Calculated properties

Compound	Symmetry	Method	Density [g/cm³]	Energy above competing phases [meV/atom]
Cs2CoO3	P21/m	r2SCAN+U	4.31	25